{"compound": "FeNi14As", "space_group": "P4/mmm", "method": "r2SCAN", "computed band gap [eV]": 0.00}
{"compound": "hollandite titanium(IV) oxide", "method": "HSE06", "computed band gap [eV]": 4.21, "experiment": "TiO2 (anatase, I41/amd): band gap = 3.2 eV (bulk)"}
{"compound": "orthorhombic Li2MgGeSe4", "space_group": "Pmn21", "method": "HSE06", "computed band gap [eV]": 2.83}
{"compound": "monoclinic La2Ti3O9", "space_group": "P21", "method": "HSE06", "computed band gap [eV]": 4.40}
{"compound": "pyrochlore bismuth tin oxide", "method": "HSE06", "computed band gap [eV]": 3.86, "experiment": "Bi2Sn2O7 (phase not stated): optical gap = 2.75 eV (Tauc plot, hydrothermal powder, UV-vis diffuse reflectance)"}
{"compound": "monoclinic Ba4SnSiS8", "space_group": "Pm", "method": "HSE06", "computed band gap [eV]": 3.53}
{"compound": "orthorhombic Mg2Sn2SSe3", "space_group": "Pmm2", "method": "HSE06", "computed band gap [eV]": 1.06}
{"compound": "2H-stannic sulfide", "system": "+1.2% shear strain between [0001] and [11-20]", "method": "DD-r2SCANH", "computed band gap [eV]": 2.51, "experiment": "unstrained SnS2 (P-3m1): band gap = 2.28 eV (single crystal, 300 K, indirect, XPS and IPES)"}